Computed values

| compound | symmetry | method | magnetic polarization J [T] | spin polarization P at the Fermi energy [%] |
|---|---|---|---|---|
| Ti9La4Si4O30 | C2/m, No. 12 | r2SCAN+U | 0.084 | 100 |